* Cu₂CdSiTe₃Se (Cm, no. 8): DFT (PBEsol) Hill-averaged shear modulus G_H 23.52 GPa, E_VRH 62.28 GPa, Poisson's ratio (Voigt–Reuss–Hill average) 0.324, v_L (polycrystal) 3.928 km s⁻¹, shear sound speed (polycrystalline) 2.004 km s⁻¹
* GaAl₂As₂Sb (Imm2, no. 44): PET-OMat-S (machine-learned potential) Hill-averaged shear modulus G_H 35.46 GPa, E_VRH 88.36 GPa, Poisson's ratio (Voigt–Reuss–Hill average) 0.246, theoretical Vickers hardness (H_v, empirical model) 5.354 GPa, v_L (polycrystal) 4.964 km s⁻¹, shear sound speed (polycrystalline) 2.881 km s⁻¹
* Ti₈Fe₂InGa₅ (I4/mmm, no. 139): PET-OMat-S (machine-learned potential) (remark: doubtful: the cell is unstable against strain in DFT) Hill-averaged shear modulus G_H 44.41 GPa, E_VRH 118.4 GPa, C11 162.3 GPa, C12 87.52 GPa, C13 103.8 GPa, C33 152.5 GPa
* TaAg (Cmme, no. 67): MACE-MPA-0 (machine-learned potential) Hill-averaged shear modulus G_H 37.22 GPa, E_VRH 101.9 GPa, Poisson's ratio (Voigt–Reuss–Hill average) 0.368, v_L (polycrystal) 3.670 km s⁻¹, shear sound speed (polycrystalline) 1.676 km s⁻¹, θ_D from elastic constants 214.2 K
* ZrOSe (P4/nmm, no. 129): DFT (PBEsol) Hill-averaged shear modulus G_H 86.06 GPa, E_VRH 219.0 GPa, C11 260.7 GPa, C12 136.7 GPa, C13 104.1 GPa
* Ti₃Mo₃Ge₂Si (P6̄2m, no. 189): PET-MAD-S 1.6 (machine-learned potential) Hill-averaged shear modulus G_H 76.97 GPa, E_VRH 200.2 GPa, C11 281.2 GPa, C12 132.7 GPa, C13 116.6 GPa, C33 226.2 GPa
* Ca₃SiO₅ (P4̄3m, no. 215): DFT (PBEsol) Hill-averaged shear modulus G_H 43.58 GPa, E_VRH 115.4 GPa, C11 144.9 GPa, C12 91.15 GPa, C44 60.24 GPa, maximum zone-centre phonon frequency ω_max of the modelled cell 910.1 1/cm [experimental value: Ca3SiO5 (phase not stated): Young's modulus 135 GPa]
* Fe2Co3PdPt (Cm): EAM (force field) Hill-averaged shear modulus G_H 46.33 GPa, E_VRH 127.8 GPa, maximum zone-centre phonon frequency ω_max of the modelled cell 270.6 1/cm, Poisson's ratio (Voigt–Reuss–Hill average) 0.380, v_L (polycrystal) 4.559 km s⁻¹, shear sound speed (polycrystalline) 2.007 km s⁻¹
* Pt₂In₃ (P3̄m1, no. 164): PET-OMat-S (machine-learned potential) Hill-averaged shear modulus G_H 36.46 GPa, E_VRH 97.65 GPa, C11 141.0 GPa, C12 77.50 GPa, C13 79.17 GPa, C33 159.7 GPa
* ZrIr₃Ge₄ (Pm, no. 6): MACE-MPA-0 (machine-learned potential) Hill-averaged shear modulus G_H 44.35 GPa, E_VRH 121.1 GPa, Poisson's ratio (Voigt–Reuss–Hill average) 0.365, v_L (polycrystal) 4.221 km s⁻¹, shear sound speed (polycrystalline) 1.946 km s⁻¹, θ_D from elastic constants 253.9 K
* Ru₃TiAl₂ (P3̄m1, no. 164): PET-OMAD-S (machine-learned potential) Hill-averaged shear modulus G_H 93.35 GPa, E_VRH 242.7 GPa, maximum zone-centre phonon frequency ω_max of the modelled cell 331.8 1/cm, enthalpy of mixing ΔH_mix from the Pm3̄m end members RuAl and RuTi -52.50 meV atom⁻¹, Poisson's ratio (Voigt–Reuss–Hill average) 0.300, v_L (polycrystal) 6.266 km s⁻¹
* ordered GeS₀.₆Se₀.₄ (C2/m, no. 12): PET-OMAD-S (machine-learned potential) Hill-averaged shear modulus G_H 35.52 GPa, E_VRH 90.56 GPa, Poisson's ratio (Voigt–Reuss–Hill average) 0.275, v_L (polycrystal) 4.723 km s⁻¹, shear sound speed (polycrystalline) 2.632 km s⁻¹, θ_D from elastic constants 321.5 K